Calculated properties

crystal & space group & theory & remark & result \\
\hline
K$_{5}$InO$_{4}$ & Pmmn & r2SCAN meta-GGA & - & energy above hull 13 meV/atom; cohesive energy 3.26 eV/atom; density 2.95 g/cm³ \\
KAg$_{2}$MnBr$_{6}$ & P1 & r²SCAN+U+rVV10 & - & energy above hull 51 meV/atom; density 4.23 g/cm³ \\
KNaPtP$_{2}$ & Cmcm & r2SCAN meta-GGA & - & energy above hull 44 meV/atom; cohesive energy 3.53 eV/atom; density 4.61 g/cm³; formation energy with spin-orbit coupling -0.637 eV/atom \\
CsVOCl4 & C2 & r²SCAN+rVV10 & - & energy above hull 0.0 meV/atom; cohesive energy 3.90 eV/atom; density 3.10 g/cm³ \\
C$_{14}$H$_{14}$CoO$_{7}$ & C2/c & r²SCAN+rVV10 & - & energy above hull 128 meV/atom; cohesive energy 5.09 eV/atom; density 1.81 g/cm³ \\
Rb$_{3}$TlMn$_{2}$Br$_{8}$ & P$\bar{3}$m1 & r²SCAN+U+rVV10 & - & energy above hull 96 meV/atom; density 3.79 g/cm³; formation energy with spin-orbit coupling -1.444 eV/atom \\
Ba$_{3}$Y$_{2}$WO$_{9}$ & P$\bar{3}$m1 & r2SCAN meta-GGA & - & energy above hull 0.0 meV/atom; cohesive energy 6.46 eV/atom; density 6.54 g/cm³; formation energy with spin-orbit coupling -3.263 eV/atom \\
Mn2V3Sb(PO4)6 & P1 & r²SCAN+U & - & energy above hull 15 meV/atom; density 3.53 g/cm³; formation energy with spin-orbit coupling -2.419 eV/atom \\
K$_{2}$LiBaBr$_{5}$ & Cmc2$_{1}$ & r²SCAN+rVV10 & - & energy above hull 18 meV/atom; cohesive energy 3.56 eV/atom; density 3.71 g/cm³ \\
C$_{8}$H$_{8}$N$_{6}$NiS$_{2}$ & P2$_{1}$/c & r²SCAN+rVV10 & - & energy above hull 195 meV/atom; cohesive energy 4.84 eV/atom; density 1.89 g/cm³ \\
RbNbSBr4 & C2 & r²SCAN+rVV10 & - & energy above hull 26 meV/atom; cohesive energy 3.69 eV/atom; density 4.09 g/cm³ \\
Cs$_{2}$ReF$_{7}$ & C2/c & r2SCAN meta-GGA & - & energy above hull 10 meV/atom; cohesive energy 4.26 eV/atom; density 5.25 g/cm³; formation energy with spin-orbit coupling -2.750 eV/atom \\
Zn7V3O12(SO4)(OH)3 & P63mc & r2SCAN meta-GGA & - & energy above hull 0.0 meV/atom; cohesive energy 4.54 eV/atom; density 4.34 g/cm³ \\
technetium tetrabromide & Pbca & r²SCAN+rVV10 & - & energy above hull 0.0 meV/atom; cohesive energy 3.08 eV/atom; density 4.83 g/cm³ \\
Ca$_{2}$HgTe$_{4}$O$_{10}$Cl$_{2}$ & P$\bar{1}$ & r2SCAN meta-GGA & - & energy above hull 26 meV/atom; cohesive energy 3.93 eV/atom; density 4.96 g/cm³; formation energy with spin-orbit coupling -1.566 eV/atom \\
Ba3ErRu2O9 & P63/mmc & r2SCAN meta-GGA & 4f levels left out & energy above hull 0.0 meV/atom; density 7.10 g/cm³; net moment without 4f moments 0.00 μB per formula unit \\